Computed values

P63mc BeO(10-10) on P42/mnm RuO2(101)
functional: r²SCAN+rVV10
remark: this method missed its lab check
out-of-plane high-frequency dielectric constant of the film: 2.95

P63/mmc BN(0001) on Fm-3m Ir(111)
functional: r²SCAN+rVV10
remark: this method missed its lab check
out-of-plane high-frequency dielectric constant of the film: 2.73

LaAlO₃(110) (Pm-3m)/Nb(110) (Im-3m)
functional: r²SCAN+rVV10
remark: carriers leaked into the film; this method missed its lab check
out-of-plane high-frequency dielectric constant of the film: 4.50